DFT results

r²SCAN gives trigonal NaVWO6 (space group P312) a unit cell volume of 111.8 Å³ and a number of formula units Z of 1.
r²SCAN predicts that tetragonal Rh4Pt (space group I4/m) has a cell volume (10 atoms) of 140.3 Å³.
SevenNet-0 (machine-learned potential) predicts that La2Al3Ga (space group Pmm2) has a unit-cell volume (6 atoms) of 149.0 Å³ and a volume per atom of 24.83 Å³.
rVV10 predicts that monoclinic ordered WTe1.25S0.75 (space group Cm) has a unit-cell volume (24 atoms) of 568.7 Å³ and a volume per atom of 23.70 Å³.
PET-MAD-S 1.6 (machine-learned potential) predicts that Nb4RuAlN2 (space group P-6m2) has a cell volume V of 110.5 Å³ and a number of atoms in the cell of 8.
PET-OMAD-S (machine-learned potential) gives tetragonal CuGaO2 (space group I-42d) a volume of the unit cell (16 atoms) of 186.2 Å³.
r²SCAN predicts that trigonal AuGeAs (space group P3m1) has a unit-cell volume (3 atoms) of 57.52 Å³ and a volume per atom of 19.17 Å³.
r²SCAN gives tetragonal ZnBeSe2 (space group I-42d) a unit cell volume of 316.2 Å³ and a number of formula units Z of 4.
MACE-MPA-0 (machine-learned potential) gives trigonal Hg3ZnS2Se2 (space group P3m1) a unit cell volume of 216.8 Å³ and a number of formula units Z of 1.
r²SCAN+rVV10 gives tetragonal CsBa2I4Cl (space group I4/mcm) a conventional cell volume (32 atoms) of 1334 Å³.
rev-vdW-DF2 predicts that hexagonal WReS4 (space group P-6m2) has a unit cell volume (6 atoms) of 106.5 Å³.
r²SCAN gives trigonal Sr6NiPd (space group P-31c) a unit cell volume (16 atoms) of 677.8 Å³.
r²SCAN gives CeMnGe (space group P4/nmm) a cell volume V (6 atoms) of 131.4 Å³.
BEEF-vdW predicts that monoclinic LaYTl2S4 (space group P2/m) has a unit cell volume of 229.3 Å³ and a number of formula units Z of 1.
EAM (force field) gives Mo2PtAg (space group Pmm2) a unit-cell volume (Z = 1) of 66.72 Å³.
r²SCAN predicts that PdInAu2Sn2 (space group R3m) has a unit-cell volume (hexagonal axes, Z = 3) of 405.6 Å³ and a volume per atom of 22.53 Å³.
HSE gives tetragonal LaBi2O4Br (space group P4/mmm) a unit cell volume (Z = 1) of 148.0 Å³.
DFT-LDA predicts that orthorhombic IrAl7 (space group Cmmm) has a unit cell volume of 235.6 Å³, a number of atoms in the cell of 16 and a volume per atom of 14.72 Å³.
r²SCAN+U gives Rb2VO3 (space group Cmce) a unit-cell volume of 934.1 Å³ and a number of atoms in the cell of 48.
GGA-PBEsol gives In2NAs (space group P3m1) a unit cell volume of 85.05 Å³, a number of atoms in the cell of 4 and a volume per atom of 21.26 Å³.
r²SCAN gives orthorhombic Ti3In2Ga (space group Cmmm) a volume of the unit cell of 214.9 Å³ and a number of atoms in the cell of 12.
r²SCAN+SOC gives rhombohedral RbAgBr2 (space group R-3m) a unit cell volume (hexagonal axes) of 375.3 Å³ and a number of formula units Z of 3.
GGA-PBEsol predicts that wurtzite GaN (space group P63mc) has a volume of the conventional unit cell of 45.49 Å³, a number of atoms in the cell of 4 and a volume per atom of 11.37 Å³.
r²SCAN predicts that Sc6WO12 (space group R-3) has a unit-cell volume (hexagonal axes) of 650.4 Å³ and a number of atoms in the cell of 57.
r²SCAN predicts that tetragonal WZnAl2 (space group I-4m2) has a unit cell volume of 116.3 Å³, a number of atoms in the cell of 8 and a volume per atom of 14.53 Å³.
r²SCAN predicts that hexagonal CaLaAu2Ge2 (space group P-6m2) has a unit-cell volume (Z = 1) of 136.3 Å³.
r²SCAN predicts that monoclinic Mg2Zn2OTe3 (space group Cm) has a volume of the unit cell of 400.1 Å³, a number of formula units Z of 2 and a volume per atom of 25.01 Å³.
MACE-MPA-0 (machine-learned potential) gives RhCuAl4 (space group P4/mmm) a conventional cell volume of 99.67 Å³ and a number of atoms in the cell of 6.
MACE-MPA-0 (machine-learned potential) gives orthorhombic HfVP2 (space group Imm2) a unit cell volume of 124.8 Å³ and a number of formula units Z of 2.
r²SCAN predicts that cubic Li2ZnF4 (space group Fd-3m) has a unit-cell volume of 565.0 Å³, a number of atoms in the cell of 56 and a volume per atom of 10.09 Å³.
r²SCAN predicts that monoclinic KNiSnO4 (space group P2/c) has a unit cell volume (Z = 2) of 202.6 Å³.
r²SCAN predicts that tetragonal MnVSe2 (space group P4/mmm) has a unit-cell volume of 77.56 Å³ and a number of formula units Z of 1.